Computed values

Crystal, Symmetry, Functional, Cell volume (14 atoms) [Å³]
Cs2CdCl2F2, "I4/mmm, #139", PBE+D3(BJ), 407.2